First-principles data

Crystal, Space group, Method, ρ [g/cc], Formation energy ΔE_cp relative to the most competing phases [meV per atom], E_coh per atom [eV per atom]
monoclinic NbCr3Ag2S8, No. 5, r2SCAN meta-GGA, 4.43, 12, 4.17